{"formula": "Ni₁₇O₁₆", "sg": "R3m, no. 160", "xc": "DFT (r2SCAN)", "unit cell volume (hexagonal axes, 99 atoms) [Å³]": 919.7}
{"formula": "CdSbAs", "sg": "P3m1, no. 156", "xc": "mBEEF", "unit cell volume (3 atoms) [Å³]": 73.81, "volume per atom [Å³]": 24.60}
{"formula": "Be₂Sc₃O₂N₃", "sg": "Cmc2₁, no. 36", "xc": "DFT (r2SCAN)", "unit cell volume [Å³]": 392.8, "number of formula units Z": 4, "volume per atom [Å³]": 9.820}
{"formula": "Nb₅Mo", "sg": "Cmmm, no. 65", "xc": "DFT (r2SCAN)", "unit cell volume (Z = 2) [Å³]": 210.8, "volume per atom [Å³]": 17.57}
{"formula": "Y2AlSi2", "sg": "P4/mbm", "xc": "DFT (r2SCAN)", "unit cell volume (10 atoms) [Å³]": 202.5}
{"formula": "Lu₂InSn₃O₆", "sg": "C2/m, no. 12", "xc": "hybrid DFT (HSE06)", "unit cell volume [Å³]": 393.2, "number of atoms in the cell": 24}
{"formula": "GaCl₃", "sg": "R3̄c, no. 167", "xc": "DFT-PBEsol", "unit cell volume (hexagonal axes) [Å³]": 500.0, "number of formula units Z": 6, "volume per atom [Å³]": 20.83}
{"formula": "CoRu₃", "sg": "P6₃/mmc, no. 194", "xc": "DFT (r2SCAN)", "unit cell volume (8 atoms) [Å³]": 102.2}
{"formula": "MoRe₂PtC₂", "sg": "P6̄m2, no. 187", "xc": "DFT (r2SCAN)", "unit cell volume (Z = 1) [Å³]": 70.62, "volume per atom [Å³]": 11.77}
{"formula": "zinc-blende MgSe", "xc": "r²SCAN+D3(BJ)", "unit cell volume (8 atoms) [Å³]": 207.2, "volume per atom [Å³]": 25.90}
{"formula": "cubic perovskite PbSnO3", "sg": "Pm-3m", "xc": "BLYP", "unit cell volume (5 atoms) [Å³]": 72.48}
{"formula": "CuBe", "sg": "Pm3̄m, no. 221", "xc": "DFT-PBE", "unit cell volume [Å³]": 19.56, "number of formula units Z": 1}
{"formula": "Cu3SbTe4", "sg": "I-42m", "xc": "DFT-PBEsol", "unit cell volume [Å³]": 435.5, "number of atoms in the cell": 16}
{"formula": "LiSr₂AsO", "sg": "P4/mmm, no. 123", "xc": "SCAN", "unit cell volume (Z = 1) [Å³]": 105.7, "volume per atom [Å³]": 21.14}
{"formula": "Ti₃InN", "sg": "Pm3̄m, no. 221", "xc": "DFT (r2SCAN)", "unit cell volume [Å³]": 73.75, "number of atoms in the cell": 5}
{"formula": "Pu5S6", "sg": "C2/m", "xc": "DFT (r2SCAN)", "unit cell volume [Å³]": 548.2, "number of formula units Z": 2, "volume per atom [Å³]": 24.92}
{"formula": "Sr₂AgGa", "sg": "Fm3̄m, no. 225", "xc": "DFT (LDA)", "unit cell volume [Å³]": 429.8, "number of atoms in the cell": 16, "volume per atom [Å³]": 26.86}
{"formula": "Sr₂AuSb", "sg": "Amm2, no. 38", "xc": "TPSS", "unit cell volume (8 atoms) [Å³]": 258.4}
{"formula": "Sc3HF2Br3I3", "sg": "Cm", "xc": "SevenNet-l3i5+D3(BJ) (machine-learned potential)", "unit cell volume (Z = 2) [Å³]": 534.9}
{"formula": "AlAsS₃Se", "sg": "P1, no. 1", "xc": "DFT-PBEsol", "unit cell volume (6 atoms) [Å³]": 144.6}
{"formula": "Y7RuI12", "sg": "R-3", "xc": "r²SCAN+rVV10", "unit cell volume (hexagonal axes) [Å³]": 2217, "number of atoms in the cell": 60}
{"formula": "La₄Th", "sg": "R3̄m, no. 166", "xc": "DFT (r2SCAN)", "unit cell volume (hexagonal axes, Z = 3) [Å³]": 540.3}
{"formula": "beta-Hg", "sg": "I4/mmm", "xc": "DFT-PBE", "remark": "doubtful: it relaxed to a cell whose proportions differ from the given one's by over 8%", "unit cell volume (2 atoms) [Å³]": 59.12}
{"formula": "Mg14CrZn", "sg": "Amm2", "xc": "DFT (r2SCAN)", "unit cell volume (32 atoms) [Å³]": 683.5}
{"formula": "cubic perovskite KNiF₃", "xc": "PBEsol+U", "remark": "not the ground state", "unit cell volume (5 atoms) [Å³]": 64.16}
{"formula": "K₂CAs₂", "sg": "I4/mmm, no. 139", "xc": "DFT (r2SCAN)", "remark": "doubtful: it relaxed to a cell whose proportions differ from the given one's by over 8%", "unit cell volume [Å³]": 379.6, "number of atoms in the cell": 10}
{"formula": "RbCuSbCl₆", "sg": "P1, no. 1", "xc": "r²SCAN+rVV10", "unit cell volume (Z = 1) [Å³]": 238.1}
{"formula": "La₂Rh₂Sn", "sg": "Immm, no. 71", "xc": "DFT (r2SCAN)", "unit cell volume [Å³]": 234.7, "number of formula units Z": 2}
{"formula": "alpha-LiGaO₂", "xc": "DFT-PBEsol", "unit cell volume (hexagonal axes, Z = 3) [Å³]": 106.3, "volume per atom [Å³]": 8.856}
{"formula": "MgSnN₂O₈", "sg": "C2/m, no. 12", "xc": "DFT-PBEsol", "unit cell volume [Å³]": 245.3, "number of formula units Z": 2, "volume per atom [Å³]": 10.22}
{"formula": "Mg₂HfO₄", "sg": "C2/m, no. 12", "xc": "DFT (r2SCAN)", "unit cell volume [Å³]": 178.5, "number of formula units Z": 2, "volume per atom [Å³]": 12.75}
{"formula": "BaVF₆", "sg": "P1̄, no. 2", "xc": "r²SCAN+U", "unit cell volume [Å³]": 111.1, "number of atoms in the cell": 8}